DFT results

Calculations on orthorhombic N4NbSc3 (Cmmm, no. 65) with r2SCAN meta-GGA yield a spectral reflectance R(λ) at 450 nm of 18 %, a spectral reflectance R(λ) at 550 nm of 14 %, a spectral reflectance R(λ) at 633 nm of 53 % and a spectral reflectance R(λ) at 650 nm of 58 %.
With r2SCAN meta-GGA, we obtain for orthorhombic InMg2N4Sb (Pmn21, no. 31) a phonon cutoff frequency of 736 cm^-1, a frequency of the uppermost LO branch as q → 0 of 736 cm^-1, a centroid of the phonon DOS of 390 cm^-1, a Θ_D from the first moment of the phonon DOS of 749 K, a largest gap in the vibrational density of states (VDOS) of 83 cm^-1 and a ZPVE of 72.6 meV/atom.
Calculations on cubic CaCs2F6Sn (Fm-3m, no. 225) with r2SCAN meta-GGA yield an average Bader charge of Cs of 0.91 e, an average Bader charge of Ca of 1.66 e, an average Bader charge of Sn of 1.64 e and an average Bader charge of F of -0.85 e.
With r2SCAN meta-GGA, we obtain for the (101) surface of MgCdBr4 (I-4) a surface energy of 0.24 J/m2.
Calculations on trigonal S3Se3Sn2Ti (P3m1, no. 156) with DFT-LDA (remark: without LO-TO splitting) yield a maximum zone-center phonon frequency (no LO-TO splitting) of 341 cm^-1.
Calculations on HfSn2SSe5 (P3m1) with BEEF-vdW yield a direction-averaged hole mass m_h (harmonic mean) of 0.522 mₑ.
Calculations on orthorhombic AgCKO3 (Ibca, no. 73) with r2SCAN meta-GGA yield a vibrational Helmholtz energy A_vib at 50 K of 84 meV/atom, a vibrational Helmholtz energy A_vib at 100 K of 80 meV/atom, a vibrational Helmholtz energy A_vib at 200 K of 66 meV/atom, a vibrational Helmholtz energy A_vib at 298 K of 44 meV/atom, a vibrational Helmholtz energy A_vib at 600 K of -55 meV/atom and a vibrational Helmholtz energy A_vib at 1000 K of -239 meV/atom.
With r2SCAN meta-GGA, we obtain for tetragonal O4Sc4Ti (I4/m, no. 87) a density of states N(E) averaged over approximately E_F ± 0.2 eV of 0.595 states/eV per atom.
With DFT (PBEsol), we obtain for trigonal Al2As2InP (P3m1, no. 156) (-1% uniaxial strain along [0001]) a lowest q = 0 optical phonon frequency ν_opt (minus sign if imaginary) of 45.89 cm^-1, a lattice thermal conductivity (κ_xx + κ_yy + κ_zz)/3 at 300 K of 17.54 W/(m K), a lattice contribution to the thermal conductivity normal to the c axis at 300 K of 20.60 W/(m K), a κ_L along the c axis at 300 K of 11.44 W/(m K) and an isotropic average of the lattice thermal conductivity tensor at 300 K in the absence of isotopic disorder of 17.56 W/(m K).
Calculations on cubic Mo2O4Zn (Fd-3m, no. 227) with r2SCAN+U yield a phonon cutoff frequency of 650 cm^-1, a frequency of the uppermost LO branch as q → 0 of 632 cm^-1, a centroid of the phonon DOS of 351 cm^-1, a Θ_D from the first moment of the phonon DOS of 674 K, a largest gap in the vibrational density of states (VDOS) of 101 cm^-1 and a ZPVE of 65.3 meV/atom.
With r2SCAN meta-GGA, we obtain for monoclinic In2O6Rb3Tl (C2/m, no. 12) (at 300 K) a lattice thermal conductivity κ_L of an individual 100 nm crystallite along the a axis of 3.8 W/(m K), a lattice thermal conductivity κ_L of an individual 100 nm crystallite along the b axis of 3.6 W/(m K) and a c-axis lattice thermal conductivity of a single 100 nm grain of 2.6 W/(m K).
Calculations on LaAu2Ge2 (I4/mmm) with r2SCAN, corrected for spin-orbit coupling yield a formation energy of -0.66 eV per atom.